When Nb2Co3Ir3 (P-6m2) is calculated with DFT-r2SCAN, the energy above hull is 9 meV/atom, the cohesive energy is 6.44 eV/atom, the states at Fermi level is 0.49 per eV per atom, the unenhanced Sommerfeld coefficient is 9.28 mJ/(mol K²), the density is 14.1 g/cm³ and the formation energy with spin-orbit coupling is -0.385 eV/atom.

We ran r2SCAN+rVV10 on RbTbS2 (R-3m) and found that its vibrational entropy (50 K) is 18.4 J/(mol K), its vibrational entropy (100 K) is 52.4 J/(mol K), its vibrational entropy (200 K) is 106.4 J/(mol K), its vibrational entropy (298 K) is 143.2 J/(mol K), its vibrational entropy (600 K) is 210.8 J/(mol K) and its vibrational entropy (1000 K) is 261.2 J/(mol K).

When amorphous ZrAlCu (atomic ratio Zr:Al:Cu = 63:22:15) is calculated with DFT-r2SCAN (remark: a learned potential made the glass), the vibrational entropy at 300 K is 4.20 k_B per atom and the zero-point energy is 30.5 meV/atom.

We ran DFT-r2SCAN on CaNi2Zn9 (I41/amd) and found that its energy above hull is 21 meV/atom, its cohesive energy is 2.30 eV/atom, its states at Fermi level is 0.57 per eV per atom, its unenhanced Sommerfeld coefficient is 16.1 mJ/(mol K²) and its density is 7.00 g/cm³.

In the lab, CoSi2 (Fm-3m) shows a linear thermal expansion coefficient of 10.14 10⁻⁶/K, a heat capacity of 15.62 cal/(mol K) (293 K) and a standard entropy of 15.3 cal/(mol K) (CaF2 type, 298 K). When fluorite-type CoSi2 (Fm-3m) is calculated with DFT-PBEsol, the mean linear thermal expansion coefficient at 300 K is 8.073 10⁻⁶/K, the mean Grüneisen parameter at 300 K is 1.676, the heat capacity at constant pressure at 300 K is 64.62 J/(mol K) and the entropy at 298.15 K is 60.75 J/(mol K).

We ran DFT-r2SCAN on Mg8In5Sn (I-4) and found that its energy above hull is 107 meV/atom, its cohesive energy is 2.12 eV/atom, its states at Fermi level is 0.38 per eV per atom, its unenhanced Sommerfeld coefficient is 12.6 mJ/(mol K²), its density is 4.38 g/cm³ and its formation energy with spin-orbit coupling is -0.056 eV/atom.

We ran DFT-r2SCAN on Ca4Ni3In16 (P4/mmm) and found that its energy above hull is 34 meV/atom, its cohesive energy is 2.99 eV/atom, its states at Fermi level is 0.38 per eV per atom, its unenhanced Sommerfeld coefficient is 20.7 mJ/(mol K²) and its density is 6.81 g/cm³.

We ran r2SCAN+rVV10 on vacancy-ordered double perovskite Cs2PtCl6 (Fm-3m) and found that its isochoric heat capacity (50 K) is 89.1 J/(mol K), its isochoric heat capacity (100 K) is 149.4 J/(mol K), its isochoric heat capacity (200 K) is 197.1 J/(mol K), its isochoric heat capacity (298 K) is 210.6 J/(mol K), its isochoric heat capacity (600 K) is 220.5 J/(mol K) and its isochoric heat capacity (1000 K) is 223.2 J/(mol K).